Calculated properties

Ga₄NPAs₂ (R3m, No. 160) by PBEsol -> unit-cell volume (hexagonal axes, 24 atoms) 458.7 Å³
Zr5AlSn3 (P63/mcm) by r2SCAN -> unit-cell volume (18 atoms) 387.7 Å³
Ba₂MnRhO₆ (P3̄m1, No. 164) by r2SCAN+U -> unit-cell volume 141.0 Å³, number of formula units Z 1
NiSi5P3 (F222) by r2SCAN -> unit-cell volume (Z = 8) 1313 Å³
TiSiO₄ (C2, No. 5) by rigid-ion Morse (force field) -> unit-cell volume 437.2 Å³, number of formula units Z 4
SrCd₂Sb₂ (P3̄m1, No. 164) by PBE -> unit-cell volume 157.1 Å³, number of formula units Z 1
TiMoAs₂ (Pmc2₁, No. 26) by r2SCAN -> unit-cell volume 133.9 Å³, number of formula units Z 2, volume per atom 16.73 Å³
TiNbMo (I4mm) by r2SCAN -> unit-cell volume 100.2 Å³, number of atoms in the cell 6, volume per atom 16.70 Å³
Sc₃RhAu₂ (P4/mmm, No. 123) by r2SCAN -> unit-cell volume 110.6 Å³, number of atoms in the cell 6
Ti2Co3In (P-3m1) by r2SCAN -> unit-cell volume 164.4 Å³, number of atoms in the cell 12
Zr₂C (P3̄m1, No. 164) by PET-MAD-S 1.6 (machine-learned potential) -> unit-cell volume (Z = 1) 53.62 Å³, volume per atom 17.87 Å³
La₂MgCo (P4/mmm, No. 123) by r2SCAN -> unit-cell volume 109.6 Å³, number of formula units Z 1, volume per atom 27.41 Å³
Cs₂YGaCl₆ (P2₁/c, No. 14) by r2SCAN+rVV10 -> unit-cell volume (Z = 2) 650.2 Å³
BBr₃ (P6₃/m, No. 176) by r2SCAN+D3(BJ) -> unit-cell volume 245.0 Å³, number of atoms in the cell 8
Ag₂PbCuBr₆ (P1, No. 1) by r2SCAN+U+rVV10 -> unit-cell volume 274.6 Å³, number of atoms in the cell 10
Y2Ni4AlGe3 (P-4m2) by PBEsol -> unit-cell volume (10 atoms) 154.9 Å³